Computed values

PdYF5 (P-1, no. 2)
functional: r2SCAN
B0: 26 GPa

Sr2CoPd3Al4 (P-4m2)
functional: PET-OMat-S (machine-learned potential)
B0: 74 GPa

Nd3NS3 (Pnma, no. 62)
functional: r2SCAN
B0: 60 GPa

CuCaSeF (P4/nmm, no. 129)
functional: r2SCAN
B0: 74 GPa

Sn5Se3Te2 (R-3m, no. 166)
functional: MACE-MPA-0 (machine-learned potential)
B0: 43 GPa

PdRuYGe2 (I-4m2, no. 119)
functional: r2SCAN
B0: 139 GPa

Cu4Mg8La (I4/mmm, no. 139)
functional: r2SCAN
B0: 58 GPa

Ca2CoIr (R3m)
functional: r2SCAN+rVV10
B0: 41 GPa